First-principles data

Formula	Symmetry	System	lab value	Method	Remark	Result
YBiO3	#15	-	-	r2SCAN	-	electric field gradient (EFG) Vzz at bismuth nuclei -52.8 ×10²¹ V/m²; bismuth electric field gradient (EFG) asymmetry parameter 0.47; Bi quadrupolar coupling constant CQ (absolute value) 539 MHz; Bi NQR frequency ν_NQR (highest line) 88.2 MHz
La2Ru3Mn	#166	-	-	SevenNet-l3i5 (machine-learned potential)	-	lowest zone-center optical phonon frequency (negative if imaginary) -93.67 cm^-1
Ba4B2ON4	#64	(310) surface, terminated by N over Ba, from the bulk band edges	-	r2SCAN	-	valence band maximum below the vacuum level 2.59 eV
Sr2ZrPdO6	#123	ordered P4/mmm structure with 33% unlike-atom pairs	-	PBEsol+DMFT	-	max. long-lived d moment (PM state) 0.013 Bohr magnetons; max. instantaneous d moment 1.106 Bohr magnetons; quasiparticle mass enhancement factor m*/mb 1.019
FeSi-type CoSi	-	-	density = 6.65 g/cm³ (cubic)	r2SCAN	-	volumetric mass density 6.86 g/cm^3; signed distance to the hull of all other phases (positive above) -104 meV/atom; cohesive energy of the solid 5.18 eV per atom; D(EF) 0.14 per eV per atom
PtAu2Zn4	#65	-	-	r2SCAN	-	real part of the dielectric function at 633 nm -15; ε2 at 633 nm 12
La3CoAlS7	#173	-	-	r²SCAN shifted to the HSE06 gap	-	ordinary index no at 589 nm (E ⊥ c) 2.46; n (E ∥ c, λ = 589 nm) 2.47
Fe2Zn3	#139	-	-	r2SCAN	-	Fe 3d orbital occupancy per atom 6.9; Fe 3d-band center vs. EF (occupied states) -2.67 eV; Zn 3d orbital occupancy per atom 10; Zn 3d-band center vs. EF (occupied states) -7.75 eV
HfZrTaNbSn2	#5	-	-	r2SCAN	-	atomic volume 21.0 Å3/atom
TiRhPd	#194	-	-	r2SCAN	-	Ti 3d orbital occupancy per atom 2.7; Ti 3d-band center vs. EF (occupied states) -2.67 eV; Rh 4d orbital occupancy per atom 8.4; Rh 4d-band center vs. EF (occupied states) -2.98 eV; Pd 4d orbital occupancy per atom 9.2; Pd 4d-band center vs. EF (occupied states) -3.57 eV
FrFePO4·6H2O	#44	-	-	r²SCAN+U shifted to the HSE06 gap	-	na(589 nm) 1.56; b-axis refractive index at 589 nm 1.57; n (E ∥ c, λ = 589 nm) 1.57
Hf2ZrNiPd3As4	#6	mobile holes (h⁺)	-	r²SCAN+SOC	The undoped crystal's own electrons and holes change the coefficient by 10 μV/K or more up to 10²⁰ per cm³ at 300 K, up to 10²¹ at 600 K and up to 10²¹ at 900 K, and the second set's often at heavier doping and lower temperature too. Those values, of which some even have their sign reversed, hang on the overlap, and on giving electrons and holes the same relaxation time. r2SCAN can close a real gap. HSE06 gives these bands no gap	maximum PF/τ at 300 K 2.4 ×10¹⁰ W/(m K² s); maximum PF/τ at 600 K 3.5 ×10¹⁰ W/(m K² s); maximum PF/τ at 900 K 2.9 ×10¹⁰ W/(m K² s)
Pt2CdSi	Pmmn	-	-	r2SCAN	-	average Bader volume per Pt atom 21.6 Å^3; average Bader volume per Cd atom 18.2 Å^3; average Bader volume per Si atom 8.8 Å^3
FeNi2Pt3	Cmmm	-	-	r2SCAN	-	electric field gradient (EFG) Vzz at iron nuclei -1.56 ×10²¹ V/m²; iron electric field gradient (EFG) asymmetry parameter 0.57
MnCu14Ge	P4/mmm	-	-	SevenNet-l3i5 (machine-learned potential)	-	lowest zone-center optical phonon frequency (negative if imaginary) 82.47 cm^-1
MnRhIr2	P4/mmm	-	-	r2SCAN	-	average Bader volume per Mn atom 9.2 Å^3; average Bader volume per Rh atom 13.9 Å^3; average Bader volume per Ir atom 16.1 Å^3